Simulation summary

crystal  space group  functional  result
Ra2GdAg5S6  C2/m  r2SCAN  molecular-field ordering temperature 3.4 K; asymptotic Curie temperature -3.6 K; magnon bandwidth 0.26 meV; highest magnon speed 0.17 km/s
monoclinic CrSr2SbO6  P21/c, no. 14  r2SCAN+U  molecular-field ordering temperature 6.0 K; asymptotic Curie temperature -0.22 K
tetragonal CrK2H5  P4/mmm, no. 123  r2SCAN  molecular-field ordering temperature 228 K; asymptotic Curie temperature -251 K; magnon bandwidth 37 meV; highest magnon speed 20 km/s
tetragonal MnCr4V5  P4/mmm, no. 123  r2SCAN  molecular-field ordering temperature 2440 K; asymptotic Curie temperature -3720 K; magnon bandwidth 803 meV
orthorhombic RhMgCuO4  Imma, no. 74  r2SCAN  molecular-field ordering temperature 288 K; asymptotic Curie temperature 196 K; magnon bandwidth 367 meV
Sr2Cr2F10·H2O  Cmce  r2SCAN+U  molecular-field ordering temperature 21 K; asymptotic Curie temperature -9.6 K; magnon bandwidth 3.6 meV; highest magnon speed 2.1 km/s